Calculated properties

r²SCAN predicts that ScHf₂Rh₄Zn (R3̄m, No. 166) has a maximum ρλ over the transport axes of 12.8 ×10⁻¹⁶ Ω m². r²SCAN gives Eu₃Pt₂ (R3̄, No. 148) a maximum ρλ over the transport axes of 46.3 ×10⁻¹⁶ Ω m² and a current spin polarization of -47 %. r²SCAN predicts that β-MgAgSb (P4/nmm) has a maximum ρλ over the transport axes of 76.3 ×10⁻¹⁶ Ω m². r²SCAN predicts that VAu₃ (P4/mmm, No. 123) has a maximum ρλ over the transport axes of 19.9 ×10⁻¹⁶ Ω m². r²SCAN+rVV10 predicts that PtTe₂Se₂ (C2/m, No. 12) has a maximum ρλ over the transport axes of 95.0 ×10⁻¹⁶ Ω m². r²SCAN gives Ba₂Cu₁₂Zn₅ (R3̄m, No. 166) a maximum ρλ over the transport axes of 14.5 ×10⁻¹⁶ Ω m². r²SCAN predicts that Np₂Rh₂In (P4/mbm, No. 127) has a maximum ρλ over the transport axes of 35.6 ×10⁻¹⁶ Ω m². r²SCAN gives Y₈In₂Ga (C2/m, No. 12) a maximum ρλ over the transport axes of 48.6 ×10⁻¹⁶ Ω m² and a current spin polarization of -3 %. r²SCAN gives Ni₉Zn₂Al (P4/mmm, No. 123) a maximum ρλ over the transport axes of 12.3 ×10⁻¹⁶ Ω m² and a current spin polarization of 24 %. r²SCAN gives La12In3Al (P4/mmm) a maximum ρλ over the transport axes of 17.7 ×10⁻¹⁶ Ω m² and a current spin polarization of -3 %. r²SCAN predicts that ScTaSbO₆ (P4₂nm, No. 102) has a maximum ρλ over the transport axes of 50.5 ×10⁻¹⁶ Ω m². r²SCAN gives Co₄GeN (C2/c, No. 15) a maximum ρλ over the transport axes of 38.2 ×10⁻¹⁶ Ω m². r²SCAN gives Zr₄IrN₂ (Cmcm, No. 63) a maximum ρλ over the transport axes of 46.8 ×10⁻¹⁶ Ω m². r²SCAN+U gives Mg2MnIrO6 (R3) a maximum ρλ over the transport axes of 63.1 ×10⁻¹⁶ Ω m² and a current spin polarization of 100 %. r²SCAN predicts that CaCuAu₄Zn₂ (R3̄m, No. 166) has a maximum ρλ over the transport axes of 27.1 ×10⁻¹⁶ Ω m². r²SCAN predicts that SrIrAl₄Si₂ (P4/mmm, No. 123) has a maximum ρλ over the transport axes of 39.2 ×10⁻¹⁶ Ω m². r²SCAN predicts that Y2IrPt3Ga4 (P-4m2) has a maximum ρλ over the transport axes of 18.3 ×10⁻¹⁶ Ω m². r²SCAN predicts that Sr2AgAu3In4 (P-4m2) has a maximum ρλ over the transport axes of 33.4 ×10⁻¹⁶ Ω m². r²SCAN predicts that ScRh₄Sn₃ (I4/mmm, No. 139) has a maximum ρλ over the transport axes of 27.3 ×10⁻¹⁶ Ω m². r²SCAN predicts that ZrTa₄Mo₅ (P4/mmm, No. 123) has a maximum ρλ over the transport axes of 11.3 ×10⁻¹⁶ Ω m². r²SCAN predicts that La₂Zr₃Ge₄ (P2₁/c, No. 14) has a maximum ρλ over the transport axes of 43.0 ×10⁻¹⁶ Ω m² and a current spin polarization of 14 %. r²SCAN gives Ta₄Mo₅ (I4/mmm, No. 139) a maximum ρλ over the transport axes of 10.6 ×10⁻¹⁶ Ω m². r²SCAN gives CuAgZnAl (P4mm) a maximum ρλ over the transport axes of 12.3 ×10⁻¹⁶ Ω m². r²SCAN predicts that SrMg₂Ge (P4/nmm, No. 129) has a maximum ρλ over the transport axes of 553 ×10⁻¹⁶ Ω m². r²SCAN predicts that Sr₂Pd₃AgSb₄ (P4̄m2, No. 115) has a maximum ρλ over the transport axes of 29.9 ×10⁻¹⁶ Ω m². r²SCAN predicts that Ca3Rh2As2 (Pbcm) has a maximum ρλ over the transport axes of 215 ×10⁻¹⁶ Ω m². r²SCAN predicts that Sc₃RhIn₂ (Cmmm, No. 65) has a maximum ρλ over the transport axes of 29.5 ×10⁻¹⁶ Ω m². r²SCAN predicts that Sc₄Co₃Zn (P4/mmm, No. 123) has a maximum ρλ over the transport axes of 13.0 ×10⁻¹⁶ Ω m² and a current spin polarization of 71 %. r²SCAN predicts that Ti5Pd5Pt2 (C2/m) has a maximum ρλ over the transport axes of 27.7 ×10⁻¹⁶ Ω m². r²SCAN gives HfNb2Al (P21/m) a maximum ρλ over the transport axes of 26.2 ×10⁻¹⁶ Ω m². r²SCAN predicts that Mn₂Al₃ (P1̄, No. 2) has a maximum ρλ over the transport axes of 32.9 ×10⁻¹⁶ Ω m². r²SCAN gives Sc₂PdAl (P4/mmm, No. 123) a maximum ρλ over the transport axes of 21.1 ×10⁻¹⁶ Ω m².